DFT results

Compound, Symmetry, Method, Result
ZrTiAs, "I4/mmm, #139", r2SCAN, "rms displacement at 298 K (Zr, c) 0.060 Å; rms displacement at 298 K (Zr, perpendicular to c) 0.063 Å; rms displacement at 298 K (Ti, c) 0.060 Å; rms displacement at 298 K (Ti, perpendicular to c) 0.072 Å; rms displacement at 298 K (As, c) 0.062 Å; rms displacement at 298 K (As, perpendicular to c) 0.062 Å"
CsLiF2, "C2/c, #15", r2SCAN, "rms displacement at 298 K (Cs, a) 0.138 Å; rms displacement at 298 K (Cs, b) 0.156 Å; rms displacement at 298 K (Cs, c) 0.139 Å; rms displacement at 298 K (Li, a) 0.128 Å; rms displacement at 298 K (Li, b) 0.143 Å; rms displacement at 298 K (Li, c) 0.128 Å"
weberite-type Ba2U2O7, -, r2SCAN+U, "rms displacement at 298 K (Ba, a) 0.088 Å; rms displacement at 298 K (Ba, b) 0.105 Å; rms displacement at 298 K (Ba, c) 0.120 Å; rms displacement at 298 K (U, a) 0.060 Å; rms displacement at 298 K (U, b) 0.062 Å; rms displacement at 298 K (U, c) 0.064 Å"
AuInS2, R-3m, r2SCAN, "rms displacement at 298 K (Au, c) 0.087 Å; rms displacement at 298 K (Au, perpendicular to c) 0.160 Å; rms displacement at 298 K (In, c) 0.125 Å; rms displacement at 298 K (In, perpendicular to c) 0.112 Å; rms displacement at 298 K (S, c) 0.087 Å; rms displacement at 298 K (S, perpendicular to c) 0.117 Å"
KGa2Cl7, "Pna2_1, #33", r2SCAN+rVV10, "rms displacement at 298 K (K, a) 0.194 Å; rms displacement at 298 K (K, b) 0.217 Å; rms displacement at 298 K (K, c) 0.267 Å; rms displacement at 298 K (Ga, a) 0.162 Å; rms displacement at 298 K (Ga, b) 0.162 Å; rms displacement at 298 K (Ga, c) 0.167 Å"
TlAuCl4, "C2/c, #15", r2SCAN+rVV10, "rms displacement at 298 K (Cl, a) 0.192 Å; rms displacement at 298 K (Cl, b) 0.170 Å; rms displacement at 298 K (Cl, c) 0.174 Å"
Mg2GaCr3S8, "R-3m, #166", r2SCAN, "rms displacement at 298 K (S, c) 0.084 Å; rms displacement at 298 K (S, perpendicular to c) 0.083 Å"
La2ZrO5, Pnma, r2SCAN, "rms displacement at 298 K (La, a) 0.104 Å; rms displacement at 298 K (La, b) 0.071 Å; rms displacement at 298 K (La, c) 0.087 Å; rms displacement at 298 K (Zr, a) 0.070 Å; rms displacement at 298 K (Zr, b) 0.055 Å; rms displacement at 298 K (Zr, c) 0.067 Å"
CsGdP4O12, "P2_1/c, #14", r2SCAN, "rms displacement at 298 K (Cs, a) 0.141 Å; rms displacement at 298 K (Cs, b) 0.146 Å; rms displacement at 298 K (Cs, c) 0.117 Å; rms displacement at 298 K (Gd, a) 0.072 Å; rms displacement at 298 K (Gd, b) 0.070 Å; rms displacement at 298 K (Gd, c) 0.072 Å"
FeVAsO6, "P4_2nm, #102", r2SCAN+U, "rms displacement at 298 K (O, c) 0.061 Å; rms displacement at 298 K (O, perpendicular to c) 0.069 Å"
CdGe2O5, "P-1, #2", r2SCAN, "rms displacement at 298 K (Cd, a) 0.076 Å; rms displacement at 298 K (Cd, b) 0.079 Å; rms displacement at 298 K (Cd, c) 0.112 Å; rms displacement at 298 K (Ge, a) 0.061 Å; rms displacement at 298 K (Ge, b) 0.059 Å; rms displacement at 298 K (Ge, c) 0.059 Å"
B2SO6, "Ibam, #72", r2SCAN, "rms displacement at 298 K (B, a) 0.064 Å; rms displacement at 298 K (B, b) 0.081 Å; rms displacement at 298 K (B, c) 0.093 Å; rms displacement at 298 K (S, a) 0.069 Å; rms displacement at 298 K (S, b) 0.077 Å; rms displacement at 298 K (S, c) 0.057 Å"
CuS2, "Pnnm, #58", r2SCAN, "rms displacement at 298 K (Cu, a) 0.108 Å; rms displacement at 298 K (Cu, b) 0.110 Å; rms displacement at 298 K (Cu, c) 0.107 Å; rms displacement at 298 K (S, a) 0.088 Å; rms displacement at 298 K (S, b) 0.089 Å; rms displacement at 298 K (S, c) 0.104 Å"
HfRuP, P-62m, r2SCAN, "rms displacement at 298 K (Hf, c) 0.065 Å; rms displacement at 298 K (Hf, perpendicular to c) 0.063 Å; rms displacement at 298 K (Ru, c) 0.100 Å; rms displacement at 298 K (Ru, perpendicular to c) 0.059 Å; rms displacement at 298 K (P, c) 0.063 Å; rms displacement at 298 K (P, perpendicular to c) 0.069 Å"
K3EuV2O8, "P2_1/m, #11", r2SCAN, "rms displacement at 298 K (K, a) 0.115 Å; rms displacement at 298 K (K, b) 0.165 Å; rms displacement at 298 K (K, c) 0.134 Å; rms displacement at 298 K (Eu, a) 0.097 Å; rms displacement at 298 K (Eu, b) 0.090 Å; rms displacement at 298 K (Eu, c) 0.084 Å"
Mn3B7O13F, R3c, r2SCAN+U, "rms displacement at 298 K (Mn, c) 0.083 Å; rms displacement at 298 K (Mn, perpendicular to c) 0.075 Å; rms displacement at 298 K (B, c) 0.067 Å; rms displacement at 298 K (B, perpendicular to c) 0.061 Å; rms displacement at 298 K (O, c) 0.072 Å; rms displacement at 298 K (O, perpendicular to c) 0.066 Å"
AgScTe2, "P-42_1m, #113", r2SCAN+rVV10, "rms displacement at 298 K (Ag, c) 0.148 Å; rms displacement at 298 K (Ag, perpendicular to c) 0.149 Å; rms displacement at 298 K (Sc, c) 0.107 Å; rms displacement at 298 K (Sc, perpendicular to c) 0.112 Å; rms displacement at 298 K (Te, c) 0.104 Å; rms displacement at 298 K (Te, perpendicular to c) 0.107 Å"
HfSn2, P6222, r2SCAN, "rms displacement at 298 K (Hf, c) 0.074 Å; rms displacement at 298 K (Hf, perpendicular to c) 0.074 Å; rms displacement at 298 K (Sn, c) 0.076 Å; rms displacement at 298 K (Sn, perpendicular to c) 0.082 Å"
CuRhSnSe4, Imma, r2SCAN, "rms displacement at 298 K (Cu, a) 0.121 Å; rms displacement at 298 K (Cu, b) 0.108 Å; rms displacement at 298 K (Cu, c) 0.112 Å; rms displacement at 298 K (Rh, a) 0.072 Å; rms displacement at 298 K (Rh, b) 0.069 Å; rms displacement at 298 K (Rh, c) 0.069 Å"
TaOF3, "Cmcm, #63", r2SCAN+rVV10, "rms displacement at 298 K (Ta, a) 0.093 Å; rms displacement at 298 K (Ta, b) 0.057 Å; rms displacement at 298 K (Ta, c) 0.057 Å; rms displacement at 298 K (O, a) 0.117 Å; rms displacement at 298 K (O, b) 0.088 Å; rms displacement at 298 K (O, c) 0.078 Å"
K3MoO3(PO4), "C2/m, #12", r2SCAN, "rms displacement at 298 K (P, a) 0.086 Å; rms displacement at 298 K (P, b) 0.103 Å; rms displacement at 298 K (P, c) 0.094 Å; rms displacement at 298 K (O, a) 0.123 Å; rms displacement at 298 K (O, b) 0.137 Å; rms displacement at 298 K (O, c) 0.120 Å"
Zn3TeSe2, "Cc, #9", r2SCAN+rVV10, "rms displacement at 298 K (Zn, a) 0.116 Å; rms displacement at 298 K (Zn, b) 0.115 Å; rms displacement at 298 K (Zn, c) 0.118 Å; rms displacement at 298 K (Te, a) 0.099 Å; rms displacement at 298 K (Te, b) 0.098 Å; rms displacement at 298 K (Te, c) 0.102 Å"
KSi2N3, "Cmc2_1, #36", r2SCAN, "rms displacement at 298 K (K, a) 0.071 Å; rms displacement at 298 K (K, b) 0.074 Å; rms displacement at 298 K (K, c) 0.073 Å; rms displacement at 298 K (Si, a) 0.049 Å; rms displacement at 298 K (Si, b) 0.051 Å; rms displacement at 298 K (Si, c) 0.050 Å"
melilite-type Dy2Be2GeO7, -, r2SCAN, "rms displacement at 298 K (Dy, c) 0.065 Å; rms displacement at 298 K (Dy, perpendicular to c) 0.063 Å; rms displacement at 298 K (Be, c) 0.067 Å; rms displacement at 298 K (Be, perpendicular to c) 0.071 Å; rms displacement at 298 K (Ge, c) 0.058 Å; rms displacement at 298 K (Ge, perpendicular to c) 0.056 Å"